Simulation summary

compound & symmetry & case & functional & remark & result \\
\hline
Cd2Si2AsP3 & C2 & - & r2SCAN & - & volume 21.9 Å³ per atom \\
Ag1 Cu2 Se4 Ta1 & No. 111 & samarium substitutional on silver & r²SCAN+rVV10 with HSE06 band edges & - & zero phonon line (hole capture at charge 0) 1.54 eV; relaxation energy (hole capture at charge 0) 0.60 eV; emission peak if radiative (hole capture at charge 0) 0.94 eV; emission width at 300 K (hole capture at charge 0) 0.42 eV \\
Bi3S3Se2 & I4/mmm & - & rev-vdW-DF2 & - & energy of formation -0.15 eV per atom \\
ScZrCu2 & Fm-3m & - & G0W0 from r²SCAN & - & lifetime of electrons at 2 eV by G0W0 3.3 fs; inelastic mean free path of electrons at 2 eV by G0W0 1.4 nm; inelastic mean free path of electrons at 5 eV by G0W0 0.4 nm; lifetime of holes at 2 eV by G0W0 3.8 fs; inelastic mean free path of holes at 2 eV by G0W0 1.8 nm \\
Ca$_{2}$Ru$_{2}$BP$_{2}$ & C2/m & - & r2SCAN & - & reflectance (450 nm) 41 %; reflectance (550 nm) 37 %; reflectance (633 nm) 39 %; reflectance (650 nm) 38 % \\
Ni7Al & I4/mmm & +0.75% biaxial strain in the (100) plane & PET-OMat-S (machine-learned potential) & - & lowest optical phonon at the zone centre (negative if imaginary) 144.0 cm⁻¹ \\
C$_{6}$H$_{8}$CdN$_{10}$S$_{2}$ & P2$_{1}$/c & - & r²SCAN+rVV10 & - & field gradient Vzz (Cd) 9.14 ×10²¹ V/m²; field gradient's asymmetry (Cd) 0.39; field gradient Vzz (S) 20.4 ×10²¹ V/m²; field gradient's asymmetry (S) 0.20; quadrupole coupling size (S) 34.3 MHz; highest NQR line (S) 17.2 MHz \\
Cs3Ga3V4O16 & P-1 & - & r2SCAN & - & mean electron mass 5.10 electron masses \\
Tl$_{3}$Zn$_{2}$PdF$_{9}$ & P$\bar{3}$m1 & - & r2SCAN & - & electron density of states mass 8.3 m_e; effective density of conduction states at 300 K 5.9e+20 per cm³; distance to the next conduction band of its spin 0.09 eV; hole mass 1.7 m_e; hole density of states mass 3.1 m_e; effective density of valence states at 300 K 1.4e+20 per cm³ \\
Zr$_{4}$RhPt & Cmmm & - & r2SCAN & - & states at the Fermi level per eV per atom of its element (Zr 4d) 0.58; states at the Fermi level per eV per atom of its element (Rh 4d) 0.39; states at the Fermi level per eV per atom of its element (Pt 5d) 0.28 \\
Y$_{2}$Pt$_{4}$P$_{3}$ & I$\bar{4}$m2 & - & r2SCAN & - & bulk modulus 161 GPa \\
Sc2Al & P63/mmc & - & r2SCAN & - & mean field temperature 156 K; Curie Weiss temperature 156 K; magnon bandwidth 202 meV \\
In2GaSe2S & P3m1 & at 1 GPa & HLE17 & doubtful: the cell may not be fully relaxed & calculated smallest direct gap 1.072 eV \\
Ti$_{12}$Al$_{6}$C$_{5}$N & P$\bar{3}$1m & - & rMS-RPBEl & - & energy of formation -0.82 eV per atom \\
Cu$_{3}$PSe$_{4}$ & I$\bar{4}$2m & - & HSE06 + SOC & - & undoped conductivity over relaxation time (600 K) 0.0011 ×10¹⁸ per Ω m s; undoped conductivity over relaxation time (900 K) 0.039 ×10¹⁸ per Ω m s \\
Ba$_{2}$FeTeO$_{6}$ & I4/mmm & - & r²SCAN+U & - & mean Bader charge (Ba) 1.60 e; mean Bader charge (Fe) 1.52 e; mean Bader charge (Te) 3.37 e; mean Bader charge (O) -1.35 e \\
RbPtPb & C2/m & - & r2SCAN & - & electrons per atom (filled shells, Pb 6p) 2.7; band centre from the Fermi level (filled shells, Pb 6p) -2.16 eV \\
MnPO4 & C2/c & at 600 K & r²SCAN+U & - & median free path (heat carriers) 17 nm; median speed (heat carriers) 3.8 km/s; median lifetime (heat carriers) 4.1 ps \\
Mg6NiBi2 & P-62m & - & r2SCAN & - & nearest neighbours (Mg–Ni) 2.59 Å; nearest neighbours (Mg–Bi) 3.13 Å \\
TlThF$_{5}$ & P2$_{1}$/c & - & r2SCAN & - & net moment 0.00 μB per atom \\
CaRuNiSi$_{2}$ (100) surface & I$\bar{4}$m2 & 5.9 Å thick film & r2SCAN & - & surface energy 1.82 J/m² \\
Rb2K6Hg3O & C2/m & - & r2SCAN & - & states at the Fermi level 0.56 per eV per atom \\
NaCu$_{3}$TiSe$_{4}$ & P$\bar{4}$2$_{1}$m & - & HSE06 & - & volume 22.8 Å³ per atom \\
Ca$_{3}$Ag$_{2}$Ga & P4/mmm & ε$_{biax}$ = -2% in the (100) plane & r2SCAN & - & density of states within about 0.2 eV of the Fermi level 0.580 states/eV per atom; mean in-plane stress, positive in tension -1.571 GPa \\